r²SCAN predicts that Er1 Li1 S2 (R-3m) has an electron Fröhlich coupling constant of 1.68, an e⁻ polaron binding energy of 74 meV, a polaron mass for electrons of 0.65 m₀, a Frohlich coupling strength for holes of 2.79, a hole polaron binding energy of 124 meV and an average LO phonon energy of 43 meV. r²SCAN predicts that Cu3 Hf1 S4 (Amm2) has a calculated band-gap energy (incl. SOC) of 0.00 eV. HSE gives Ca4 F12 K3 (Im-3) a calculated energy gap for one spin direction of 9.07 eV. AMSET without the carriers' screening of phonons (r²SCAN's bands fitted to HSE06's, with spin-orbit coupling) predicts that In2 S1 Te4 (P-1) (temperature: 300, bands: hse06, carriers: electrons, doping: 19) has a Seebeck coefficient calculated with AMSET at 300 K and an electron concentration of 10¹⁹ cm⁻³ of -163 uV/K, a (S²σ)_max (n-type, T = 300 K, AMSET) of 5.8 μW/(cm K²), a maximum n-type power factor along the best axis at 300 K (AMSET) of 9.8 μW/(cm K²), an n-type power factor anisotropy at 300 K (AMSET, best-axis peak over worst-axis value at the same doping) of 3.5 and a peak n-type ZT at 300 K with an assumed lattice thermal conductivity of 0.16. r²SCAN+rVV10 shifted to the HSE06 gap predicts that Cl8 Hg1 Rb3 Tl3 (R-3m) has an optical absorption edge at 1 μm⁻¹ (direct transitions only) of 4.05 eV, a calculated blueshift of the absorption onset from the bandgap of 0.24 eV, an optical absorption edge at 10 μm⁻¹ (direct transitions only) of 5.16 eV, a linear absorption coefficient (direct transitions, 589 nm) of 0.00 per μm and a limiting efficiency of a 0.5-micrometre-thick solar cell based on the direct absorption spectrum of 0.0 %. r²SCAN gives Ca1 Cu1 F4 (I4/mcm) an elastic stiffness constant C11 of 129 GPa, an elastic stiffness constant C12 of 59.7 GPa, an elastic stiffness constant C13 of 61.5 GPa, an elastic stiffness constant C33 of 173 GPa, an elastic stiffness constant C44 of 33.7 GPa and an elastic stiffness constant C66 of 44.8 GPa. r²SCAN with HSE06 band edges gives a bismuth-on-platinum antisite (Bi_{Pt}) in Bi2 O7 Pt2 (Fd-3m) an emission FWHM at 300 K for hole capture in charge state -1 of 0.30 eV. r²SCAN+U and HSE06 predicts that Co1 F6 Rh1 (P-1) has a static relative permittivity of 6. r²SCAN predicts that Be12 Pt1 (I4/mmm) has a volumetric mass density of 4.61 g/cm3, a decomposition energy ΔE_d (compound minus competing phases) of 130 meV/atom, a cohesion energy of 4.04 eV per atom and a D(E_F) of 0.13 per eV per atom. Experimentally, Be12 Pt1 (I4/mmm) has a density of 4.521 g/cm³ (X-ray density). r²SCAN gives Ag1 Al1 Mg5 (C2/c) a spectral extent of optical hyperbolicity of 0.00 eV and a mean interband ε″ (800–2500 nm) of 82. r²SCAN gives Ba1 Ga1 Pd1 (C2/m) a spectral extent of optical hyperbolicity of 0.00 eV and a mean interband ε″ (800–2500 nm) of 30. r²SCAN predicts that dilute yttrium incorporated on the zirconium sublattice (Y_{Zr}) in rock-salt ZrN (Fm-3m) has a solution energy E_sol at solute saturation of 0.22 eV, a volume change of 4.1 Å³ per solute atom and a maximum binding energy between the solute and a neighbouring vacancy of 0.00 eV. r²SCAN with HSE06 band edges gives a hydrogen interstitial (H_{i}) in Cu2 S3 Se1 Sn1 Zn1 (P1) (in the growth limit that most favours this defect) a defect formation enthalpy with the Fermi energy at midgap of 1.50 eV. r²SCAN predicts that Fe1 Pd1 V6 (Pm-3) has an average Fe spin magnetic moment within the atomic sphere of 1.98 Bohr magnetons. r²SCAN+D4 predicts that Cd(C4H4N2)(SCN)2 (P21/m) has a compression modulus of 11 GPa. r²SCAN gives O2 Zn3 (R-3m) an average volume per atom of 11 Å³ per atom.